{"compound": "BeWO₄", "space_group": "No. 152", "method": "r²SCAN+U", "crystal density [g/cm^3]": 4.89}
{"compound": "Hg₈Cd₇CrTe₈S₈", "space_group": "No. 1", "method": "r²SCAN+rVV10", "crystal density [g/cm^3]": 6.58, "energy relative to the most stable decomposition products [meV/atom]": 133, "cohesive energy [eV atom⁻¹]": 2.35}